{"formula": "LiMgZr (0001) surface", "sg": "P-3m1, no. 164", "xc": "the study of adsorption in HSE06 (starting from r2SCAN's structures)", "H adsorption energy (HSE06) [eV]": -0.77, "S adsorption energy (HSE06) [eV]": -2.47, "E_ads(H) − E_ads(S) (HSE06) [eV]": 1.69}
{"formula": "MnFe3", "sg": "P-6m2", "xc": "DFT-r2SCAN", "density of states at the Fermi level [per eV per atom]": 0.81}
{"formula": "Ru2CoAg (11-20) surface", "sg": "P3m1, no. 156", "case": "t_film = 8.1 Å", "xc": "AM05", "WF [eV]": 4.06}
{"formula": "K3CaPu2O9", "sg": "P-3m1", "xc": "DFT-r2SCAN", "spontaneous magnetization [T]": 0.050}